Simulation summary

When GdPt (space group Pnma) is calculated with GGA-PBE, the magnetic moment is 7.1 μB per formula unit.
We ran r2SCAN+rVV10 on Na2Pb3S4 (space group C2/m) and found that its magnetic moment is 0.00 μB per formula unit.